Calculated properties

crystal & symmetry & method & r2SCAN gap without the coupling [eV] \\
\hline
NaCa$_{2}$LaO$_{4}$ (sodium calcium lanthanum oxide) & P2/m & DFT-r2SCAN & 3.22 \\